## In2YNaBr6 in #14
r2SCAN results
volume of the conventional unit cell: 662.2 Å³
number of formula units Z: 2

## Mg2Cd3SSe4 in #160
PBEsol results
volume of the conventional unit cell (hexagonal axes): 798.9 Å³
number of formula units Z: 3

## Zn2Si in #71
r2SCAN results
volume of the conventional unit cell (6 atoms): 89.76 Å³

## rock-salt TiC in Fm-3m
MS2 results
volume of the conventional unit cell: 81.00 Å³
number of formula units Z: 4
volume per atom: 10.12 Å³

## Al4P3As in #38
PBEsol results
volume of the conventional unit cell: 336.5 Å³
number of formula units Z: 2

## TiPbO3 in #38
PBEsol results
volume of the conventional unit cell (Z = 2): 123.5 Å³

## ZnSrGeS4 in #82
LDA results
volume of the conventional unit cell: 312.5 Å³
number of formula units Z: 2

## PbCd2SiAs4 in #121
PET-OMat-S (machine-learned potential) results
volume of the conventional unit cell: 447.2 Å³
number of atoms in the cell: 16
volume per atom: 27.95 Å³

## InCoMn2 in #216
MS2 results
remark: not the ground state
volume of the conventional unit cell (Z = 4): 227.9 Å³

## Rh3Cr2 in #63
r2SCAN results
volume of the conventional unit cell (Z = 4): 270.8 Å³
volume per atom: 13.54 Å³

## SnTiSr2O6 in #87
PBE results
volume of the conventional unit cell (Z = 2): 259.8 Å³

## Mo2NaK3O8 in #15
r2SCAN results
volume of the conventional unit cell (56 atoms): 946.4 Å³

## AlNa2KF6 in #225
r2SCAN+rVV10 results
volume of the conventional unit cell: 591.2 Å³
number of atoms in the cell: 40
volume per atom: 14.78 Å³

## PtVTiSe6 in #8
rVV10 results
volume of the conventional unit cell: 399.1 Å³
number of formula units Z: 2

## Ga2BeSiN4 in #121
MS2 results
volume of the conventional unit cell (Z = 2): 160.6 Å³
volume per atom: 10.04 Å³

## Pu3PbK4O12 in #148
r2SCAN+U results
volume of the conventional unit cell (hexagonal axes): 961.2 Å³
number of formula units Z: 3
volume per atom: 16.02 Å³